Y4Rh2CuGa (P4/mmm) was studied in r2SCAN, where its Vzz(Ga) equals -1.35 ×10²¹ V/m², its ηQ(Ga) equals 0.00, its absolute value of eQV_zz/h at the gallium nucleus equals 5.57 MHz and its highest ν_NQR(Ga) equals 2.79 MHz. KHgMnCl5 (C2/c) was studied in r2SCAN+U+rVV10, where its Vzz(K) equals 1.56 ×10²¹ V/m², its ηQ(K) equals 0.54, its absolute value of eQV_zz/h at the potassium nucleus equals 2.28 MHz, its highest ν_NQR(K) equals 1.19 MHz, its Vzz(Mn) equals 1.53 ×10²¹ V/m² and its ηQ(Mn) equals 0.68. SrSb2F12 (P-1) was studied in r2SCAN+rVV10, where its Vzz(Sr) equals -2.74 ×10²¹ V/m², its ηQ(Sr) equals 0.51, its absolute value of eQV_zz/h at the strontium nucleus equals 20.2 MHz, its highest ν_NQR(Sr) equals 3.30 MHz, its Vzz(Sb) equals 3.56 ×10²¹ V/m² and its ηQ(Sb) equals 0.61. Within r2SCAN, Sc2ZrZn8 (Immm) is found to have a Vzz(Sc) of 1.35 ×10²¹ V/m², a ηQ(Sc) of 0.77, an absolute value of eQV_zz/h at the scandium nucleus of 7.19 MHz, a highest ν_NQR(Sc) of 1.44 MHz, a Vzz(Zr) of 7.56 ×10²¹ V/m² and a ηQ(Zr) of 0.61. Within r2SCAN, Sr2Au5Al (I4mm) is found to have a Vzz(Sr) of 5.67 ×10²¹ V/m², a ηQ(Sr) of 0.28, an absolute value of eQV_zz/h at the strontium nucleus of 41.8 MHz, a highest ν_NQR(Sr) of 6.93 MHz, a Vzz(Al) of 1.55 ×10²¹ V/m² and a ηQ(Al) of 0.00. Within r2SCAN, Ac2ClF5 (Immm) is found to have a Vzz(Ac) of 24.5 ×10²¹ V/m², a ηQ(Ac) of 0.47, a Vzz(Cl) of -5.31 ×10²¹ V/m², a ηQ(Cl) of 0.05, an absolute value of eQV_zz/h at the chlorine nucleus of 10.5 MHz and a highest ν_NQR(Cl) of 5.24 MHz. Li2Tl2NpTe4 (C2/m) was studied in r2SCAN+rVV10, where its Vzz(Li) equals -0.014 ×10²¹ V/m², its ηQ(Li) equals 0.55, its absolute value of eQV_zz/h at the lithium nucleus equals 0.013 MHz, its highest ν_NQR(Li) equals 0.007 MHz, its Vzz(Tl) equals -3.88 ×10²¹ V/m² and its ηQ(Tl) equals 0.29. Within r2SCAN, Mg8Ru (I4/mmm) is found to have a Vzz(Ru) of -0.36 ×10²¹ V/m², a ηQ(Ru) of 0.00, an absolute value of eQV_zz/h at the ruthenium nucleus of 3.97 MHz and a highest ν_NQR(Ru) of 1.19 MHz.